Calculated properties

With HSE06, we obtain for K2Hg2IrO6 (space group C2/m) a calculated least direct gap of 2.11 eV. With r2SCAN, we obtain for Li4MnH6 (space group Im-3m) a calculated least direct gap of 0.95 eV. With HSE06, we obtain for La3YTi4O14 (space group R-3m, rhombohedral) a calculated least direct gap of 4.48 eV and a calculated band gap with spin-orbit coupling of 4.47 eV. With HSE06, we obtain for layered LiCoO2 a calculated least direct gap of 4.36 eV.